r2SCAN+rVV10 gives the calcium tin iodide Ca3SnI2 (P-3m1, no. 164) a formation enthalpy of -1.07 eV/atom. DFT (r2SCAN) gives CaBiGaB2O7 (Cmm2, no. 35) a formation enthalpy of -2.42 eV/atom. SOGGA11 predicts that CoPtSe4 (C2/m) (remark: doubtful: it includes the strain energy of another functional's geometry) has a formation enthalpy of -0.22 eV/atom. DFT (r2SCAN) predicts that TaMn11Ga3Sn intermetallic (Pm-3m, no. 221) has a formation enthalpy of -0.13 eV/atom. DFT (r2SCAN) gives the scandium nickel iridium germanide Sc2Ni3IrGe4 (P-4m2, no. 115) a formation enthalpy of -0.63 eV/atom. MACE-MPA-0 (machine-learned potential) gives Sc6NiRu2Ir3 (C2/m) a formation enthalpy of -0.81 eV/atom. r2SCAN+U predicts that the titanium ruthenium oxide TiRuO4 (I41md, no. 109) has a formation enthalpy of -2.26 eV/atom. DFT (r2SCAN) gives Au9InSn2 intermetallic (P-6m2, no. 187) (remark: doubtful: it includes the strain energy of another functional's geometry) a formation enthalpy of 0.04 eV/atom. DFT (r2SCAN) predicts that FeAl (iron monoaluminide) (P4/mmm, no. 123) has a formation enthalpy of -0.20 eV/atom. Experimentally, FeAl (Pm-3m) has a formation enthalpy of -51.1 kJ/mol (298 K). DFT (r2SCAN) predicts that the cesium thallium scandium sulfide CsTlSc2S4 (P-6m2, no. 187) has a formation enthalpy of -1.78 eV/atom. r2SCAN+U predicts that the copper vanadium oxide Cu2VO3 (C2/m, no. 12) has a formation enthalpy of -1.46 eV/atom. DFT (r2SCAN) gives ScHfInN (P-6m2) a formation enthalpy of -1.27 eV/atom. hybrid DFT (HSE06) gives Fe7Co intermetallic (Fm-3m, no. 225) a formation enthalpy of 0.04 eV/atom. DFT (r2SCAN) predicts that YPaAs2 (P4/nmm) has a formation enthalpy of -1.50 eV/atom. DFT (r2SCAN) gives Sr3Ag2Zn9 intermetallic (Immm, no. 71) a formation enthalpy of -0.22 eV/atom. DFT (r2SCAN) predicts that the barium tin niobium nitride BaSnNbN3 (P212121, no. 19) has a formation enthalpy of -0.86 eV/atom.